Computed values

Within PBEsol, CaAl2C2 (space group P-3m1, No. 164) is found to have an atomic volume of 12.9 Å^3/atom.